formula	symmetry	theory	energy relative to the Pca21 structure [meV/atom]
chalcopyrite BeSiN2	#122	DFT-PBEsol	-110.0